Calculated properties

Formula  Space group  System  Method  κl,avg (grain size 20 nm, 300 K, MLIP-BTE) [W/(m·K)]
BeAlAsTe  R3m  temperature: 300, grain: 20  Boltzmann equation in PET-MAD, on a structure that the potential relaxed and DFT didn't  6.64